At the r2SCAN+U level, La2FeGaO6 in P21/c, monoclinic shows a shear modulus of 87 GPa and a tensile modulus of 223 GPa. At the r²SCAN level, CaTi2Pd9 in P4/mmm, tetragonal shows a shear modulus of 65.4 GPa, a tensile modulus of 172 GPa, a negative ratio of transverse to axial strain of 0.31, a density of 9.76 g/cm^3, a bulk modulus under hydrostatic loading of 155 GPa and an A^U of 0.61. According to r²SCAN, Ti4MoRh3 in I4/mmm has a shear modulus of 78.8 GPa, a tensile modulus of 209 GPa, a negative ratio of transverse to axial strain of 0.33, a density of 8.34 g/cm^3, a bulk modulus under hydrostatic loading of 204 GPa and an A^U of 0.14. At the r²SCAN level, Ba2EuNbO6 in C2/c shows a shear modulus of 47.4 GPa, a tensile modulus of 127 GPa, a negative ratio of transverse to axial strain of 0.34, a density of 6.61 g/cm^3, a bulk modulus under hydrostatic loading of 136 GPa and an A^U of 0.87. In experiments on Ba2EuNbO6 (Fm-3m), the density is 6.75 g/cm³. According to r2SCAN+rVV10, Hg2CdTe2S in Cmc21 has a shear modulus of 14 GPa and a tensile modulus of 37 GPa. According to r2SCAN+rVV10, MgSe in P63/mmc, hexagonal has a shear modulus of 42 GPa and a tensile modulus of 105 GPa. At the r2SCAN+rVV10 level, RbAl(NH2)4 in P4/n, tetragonal shows a shear modulus of 13.0 GPa, a tensile modulus of 32.0 GPa, a negative ratio of transverse to axial strain of 0.23, a density of 2.20 g/cm^3, a bulk modulus under hydrostatic loading of 19.3 GPa and an A^U of 0.53. At the r²SCAN level, Mg2NbIr3 in Cmmm, orthorhombic shows a shear modulus of 90.6 GPa, a tensile modulus of 234 GPa, a negative ratio of transverse to axial strain of 0.29, a density of 13 g/cm^3, a bulk modulus under hydrostatic loading of 187 GPa and an A^U of 0.59. At the r²SCAN level, HfZrAl6 in I4mm shows a shear modulus of 91.2 GPa, a tensile modulus of 215 GPa, a negative ratio of transverse to axial strain of 0.18, a density of 5.26 g/cm^3, a bulk modulus under hydrostatic loading of 112 GPa and an A^U of 0.08. According to r²SCAN, SrAg2MnS4 in I-42m, tetragonal has a shear modulus of 14.8 GPa, a tensile modulus of 40.4 GPa, a negative ratio of transverse to axial strain of 0.36, a density of 4.65 g/cm^3, a bulk modulus under hydrostatic loading of 38.1 GPa and an A^U of 1.5. According to r²SCAN, PrMgGe in I4/mmm, tetragonal has a shear modulus of 47 GPa and a tensile modulus of 113 GPa. At the r2SCAN+rVV10 level, Nb2CS2 in R-3m shows a shear modulus of 48 GPa and a tensile modulus of 119 GPa.